* Pd3TeSe5 [R3], on the lattice of Pt3TeSe5: PBEsol+DMFT largest persistent d-electron local moment in the paramagnet 0.027 μ_B, instantaneous d-shell moment (maximum over sites) 0.938 μ_B, mass enhancement factor 1.035
* magnesium chromium nitride Mg2CrN3 [C2/c, monoclinic], constrained to the Mg2WN3 lattice: PBEsol+DMFT largest persistent d-electron local moment in the paramagnet 1.025 μ_B, instantaneous d-shell moment (maximum over sites) 1.934 μ_B, mass enhancement factor 3.173
* CrAu12Ag3 intermetallic [P4/mmm, tetragonal], V(Ag)^0 defect (site 1 of 2), 32-atom supercell: PBEsol+DMFT largest persistent d-electron local moment in the paramagnet 4.466 μ_B, instantaneous d-shell moment (maximum over sites) 4.530 μ_B
* Ti2N [P63/mmc]: PBEsol+DMFT largest persistent d-electron local moment in the paramagnet 0.191 μ_B, instantaneous d-shell moment (maximum over sites) 1.554 μ_B, mass enhancement factor 1.262
* La2Cr2CSi2 [I4/mmm, tetragonal]: PBEsol+DMFT largest persistent d-electron local moment in the paramagnet 0.538 μ_B, instantaneous d-shell moment (maximum over sites) 1.968 μ_B
* Nb2V3Mo2 intermetallic [R-3m, rhombohedral]: PBEsol+DMFT largest persistent d-electron local moment in the paramagnet 0.381 μ_B, instantaneous d-shell moment (maximum over sites) 1.921 μ_B, mass enhancement factor 1.266
* Mg2RuH6 [Fm-3m]: PBEsol+DMFT largest persistent d-electron local moment in the paramagnet 0.000 μ_B, instantaneous d-shell moment (maximum over sites) 1.199 μ_B
* ε-InSe [P-6m2, hexagonal], Ru(Se) defect (site 1 of 2), substitution level 1/16: PBEsol+DMFT largest persistent d-electron local moment in the paramagnet 1.977 μ_B, instantaneous d-shell moment (maximum over sites) 2.242 μ_B